Simulation summary

r2SCAN gives Ti7V6 (R-3m) a unit cell volume (hexagonal axes) of 605.3 Å³ and a number of atoms in the cell of 39.
PBE gives HfTaC<sub>2</sub> (P4/mmm, tetragonal) a unit cell volume (4 atoms) of 47.26 Å³ and a volume per atom of 11.82 Å³.
PBEsol gives Pt<sub>3</sub>CuZn<sub>4</sub> (Cmcm, orthorhombic) a unit cell volume of 437.9 Å³, a number of formula units Z of 4 and a volume per atom of 13.68 Å³.
EAM (force field) predicts that Co5Pd2 (C2/m) has a unit cell volume (Z = 2) of 173.0 Å³.
PET-MAD-S 1.6 (machine-learned potential) predicts that AuCd (P-6m2, hexagonal) (remark: doubtful: it relaxed to a cell whose proportions differ from the given one's by over 8%) has a unit cell volume of 38.59 Å³ and a number of atoms in the cell of 2.
r2SCAN gives SrMg<sub>2</sub>Ge<sub>2</sub> (I4/mmm, tetragonal) a unit cell volume (10 atoms) of 233.6 Å³.
PBEsol predicts that Co<sub>2</sub>ZnGe (P4/mmm, tetragonal) has a unit cell volume of 45.66 Å³, a number of atoms in the cell of 4 and a volume per atom of 11.41 Å³.
r2SCAN+U predicts that NiWO4 (P-421m) has a unit cell volume (Z = 2) of 129.6 Å³ and a volume per atom of 10.80 Å³.
PBEsol predicts that KZr<sub>5</sub>Se<sub>6</sub> (P-6m2, hexagonal) has a unit cell volume of 249.7 Å³ and a number of formula units Z of 1.
PET-OMAD-S (machine-learned potential) predicts that Na<sub>5</sub>AgAs<sub>2</sub>S<sub>8</sub> (Pm, monoclinic) has a unit cell volume (Z = 1) of 407.0 Å³.
TM predicts that AuCuBi<sub>2</sub>O<sub>2</sub>Se<sub>2</sub> (P-4m2, tetragonal) has a unit cell volume of 142.2 Å³ and a number of formula units Z of 1.
r2SCAN gives LiSrGaAl<sub>2</sub>N<sub>4</sub> (P-1, triclinic) a unit cell volume of 422.3 Å³ and a number of formula units Z of 4.
PBEsol predicts that boron antimonide (F-43m, cubic) has a unit cell volume of 147.6 Å³ and a number of formula units Z of 4.
MACE-MPA-0 (machine-learned potential) predicts that Mn8CN (Fm-3m) has a unit cell volume (Z = 4) of 425.0 Å³ and a volume per atom of 10.63 Å³.
r2SCAN+rVV10 predicts that InSn<sub>2</sub>S<sub>4</sub> (C2/m, monoclinic) has a unit cell volume (Z = 2) of 340.8 Å³ and a volume per atom of 24.34 Å³.
rev-vdW-DF2 gives Ge3TeSe2 (P3m1) a unit cell volume of 147.0 Å³, a number of atoms in the cell of 6 and a volume per atom of 24.50 Å³.
r2SCAN gives ZnSc<sub>8</sub>Ti<sub>9</sub>N<sub>18</sub> (R-3m, rhombohedral) a unit cell volume (hexagonal axes) of 1130 Å³ and a number of atoms in the cell of 108.
MACE-MPA-0 (machine-learned potential) predicts that Tl<sub>3</sub>ClBr<sub>2</sub> (P-3m1, trigonal) has a unit cell volume (6 atoms) of 224.8 Å³.
r2SCAN gives SnP<sub>2</sub> (Pa-3, cubic) a unit cell volume (Z = 4) of 252.9 Å³.
r2SCAN predicts that CuZn<sub>11</sub>Mo<sub>12</sub>O<sub>48</sub> (P1, triclinic) has a unit cell volume of 1033 Å³ and a number of atoms in the cell of 72.
r2SCAN+D3(BJ)-ATM predicts that Al<sub>2</sub>InGaN<sub>4</sub> (Amm2, orthorhombic) has a unit cell volume of 188.5 Å³ and a number of atoms in the cell of 16.
revTPSS gives L12 scandium trialuminide a unit cell volume (Z = 1) of 67.80 Å³ and a volume per atom of 16.95 Å³.
r2SCAN predicts that In2Ga3N5 (P42/mmc) has a unit cell volume of 264.0 Å³ and a number of formula units Z of 2.
PBE predicts that Hf<sub>6</sub>CN<sub>5</sub> (P-3m1, trigonal) has a unit cell volume (12 atoms) of 141.8 Å³.